First-principles data

ZrCu4Ge2 (P4_2/mnm, #136) / DFT-r2SCAN / interband ε2 (3 eV): 16 / interband ε2 (5 eV): 9.4
AgGa3As2Se2 (P-4m2, #115) / DFT-r2SCAN / field gradient Vzz (Ag): -6.24 ×10²¹ V/m² / field gradient's asymmetry (Ag): 0.00 / field gradient Vzz (As): 0.21 ×10²¹ V/m² / field gradient's asymmetry (As): 0.43 / quadrupole coupling size (As): 1.62 MHz / highest NQR line (As): 0.833 MHz